MgZnO2 in Pmc21 by r2SCAN meta-GGA => Frohlich mass (hole) 3.9 m_e, Frohlich mass (electron) 0.31 m_e
wurtzite-stannite HgCu$_{2}$GeS$_{4}$ by r2SCAN meta-GGA => Frohlich mass (hole) 0.78 m_e, Frohlich mass (electron) 0.095 m_e